First-principles data

According to HSE06+BSE, beta-cristobalite SiO2 in I-42d has a binding energy E_b of the lowest-energy direct exciton of 1.313 eV and a refractive index n at 589 nm with electron-hole interaction of 1.535. Experimentally, SiO2 (amorphous) has a refractive index of 1.45 (infrared). Experimentally, SiO2 (α-quartz, P3121) has an exciton binding energy of 0.6 eV (single crystal, approximate, absorption edge minus first exciton peak).
According to r2SCAN+rVV10 with HSE06 band edges, the Te_Bi defect in BiIn3Te6 in P21/m (growth conditions giving the lowest defect formation energy) (remark: further charges may be stable) has an energy of formation for net charge +1 with the electron chemical potential at the VBM of 0.00 eV.
At the r2SCAN+rVV10 level, Bi3GaSe6 in Cmc21 shows an elastic tensor component C44 of 14.6 GPa, an elastic tensor component C55 of 16.8 GPa and an elastic tensor component C66 of 12.9 GPa.
At the DFT (r2SCAN) level, Ba3In2Si2 in Immm shows an electronic DOS at the Fermi energy of 0.38 per eV per atom.